Calculated properties

trirutile Li2CrF6 (space group P42/mnm) by DFT (PBE) => largest atomic magnetic moment 1.60 μ_B, μ_0M_s 0.24 T, absolute value of the spin polarization at EF 100 %, magnetic energy difference ΔE = E_other − EFM (lowest-energy other order) 1 meV per magnetic atom
Rb3Sc2CrO6 (space group R-3m, no. 166) by DFT (PBEsol) (remark: the magnetic order is undecided) => largest atomic magnetic moment 2.48 μ_B, μ_0M_s 0.21 T, magnetic energy difference ΔE = E_other − EFM (lowest-energy other order) 0.0 meV per magnetic atom
CsCoFeO4 (space group I-4, no. 82) by r²SCAN+U+rVV10 => largest atomic magnetic moment 3.50 μ_B, μ_0M_s 0.00 T, magnetic energy difference ΔE = E_other − EFM (lowest-energy other order) -613 meV per magnetic atom
double perovskite NiMnSc2O6 by r²SCAN+U (remark: the magnetic order is undecided) => largest atomic magnetic moment 2.65 μ_B, μ_0M_s 0.59 T, magnetic energy difference ΔE = E_other − EFM (lowest-energy other order) 1 meV per magnetic atom